Simulation summary

crystal & symmetry & method & result \\
\hline
MAX-phase Nb$_{2}$GeC & - & PBEsol & conventional cell volume 112.5 Å³; number of formula units Z 2 \\
rhombohedral Al$_{15}$Zn$_{16}$Ge$_{2}$As$_{15}$S$_{16}$ & R3m, #160 & r²SCANh & volume of the conventional unit cell (hexagonal axes, Z = 3) 4082 Å³ \\